Simulation summary

ZrHfSnSe6 (P3m1) | r²SCAN+rVV10 | cell volume (Z = 1) 232.1 Å³ | volume per atom 25.79 Å³
SnSb (P63/mmc) | PBE | cell volume (Z = 2) 120.2 Å³
Te2O3F2 (P-1) | rVV10 | cell volume (Z = 2) 203.7 Å³
Ga3Bi5 (I4/mmm) | r²SCAN+rVV10 | cell volume 447.5 Å³ | number of formula units Z 2 | volume per atom 27.97 Å³
Ba2Pt4Si (I-4m2) | r²SCAN | cell volume (Z = 2) 349.3 Å³ | volume per atom 24.95 Å³
Sc2PdAu (P4/mmm) | vdW-DF-cx | cell volume 73.01 Å³ | number of formula units Z 1 | volume per atom 18.25 Å³
Sc2RhGe (P2_1/m) | r²SCAN | cell volume 145.7 Å³ | number of atoms in the cell 8
Be2GeO4 (P2_1/c) | r²SCAN | cell volume (Z = 4) 264.0 Å³
Sr2InSi (C2) | SG4 | cell volume (Z = 2) 248.7 Å³
Re2O2BrCl3 (C2) | rev-vdW-DF2 | cell volume 312.9 Å³ | number of formula units Z 2
Co4N3 (I4/mmm) | SevenNet-l3i5 (machine-learned potential) | cell volume (14 atoms) 122.0 Å³
TiFeGe (P-62m) | r²SCAN | cell volume 126.7 Å³ | number of atoms in the cell 9 | volume per atom 14.08 Å³
SnGe3Si6 (Imm2) | PET-OMAD-S (machine-learned potential) | cell volume 439.8 Å³ | number of formula units Z 2
LiGdHg30Se8S24 (Cm) | r²SCAN+rVV10 | cell volume (128 atoms) 3375 Å³
wurtzite CdO (P63mc) | MACE-MPA-0 (machine-learned potential) | cell volume 68.14 Å³ | number of atoms in the cell 4
LaFI2 (P6_3/mmc) | SevenNet-0+D3(BJ) (machine-learned potential) | cell volume 245.7 Å³ | number of atoms in the cell 8